{"compound": "triclinic CsFeGe2O6", "space_group": "P1", "method": "r²SCAN+U", "magnetic moment per atom [μ_B/atom]": 0.00}
{"compound": "orthorhombic NaLiY2F8", "space_group": "Cmcm", "method": "r²SCAN+rVV10", "magnetic moment per atom [μ_B/atom]": 0.00}
{"compound": "monoclinic silicon monoselenide", "space_group": "C2/m", "method": "r²SCAN+rVV10", "magnetic moment per atom [μ_B/atom]": 0.00}
{"compound": "hexagonal Ba2Zn2GaGe", "space_group": "P-6m2", "method": "DFT (r2SCAN)", "magnetic moment per atom [μ_B/atom]": 0.05}
{"compound": "SiBPO6", "space_group": "P212121", "method": "DFT (r2SCAN)", "magnetic moment per atom [μ_B/atom]": 0.00}
{"compound": "orthorhombic MoTe2O7", "space_group": "Pmn2_1", "method": "r²SCAN+D4", "magnetic moment per atom [μ_B/atom]": 0.00}
{"compound": "alpha-NbPt3", "method": "DFT (r2SCAN)", "magnetic moment per atom [μ_B/atom]": 0.00}
{"compound": "rhombohedral Ca2PCl", "space_group": "R-3m", "method": "r²SCAN+rVV10", "magnetic moment per atom [μ_B/atom]": 0.00}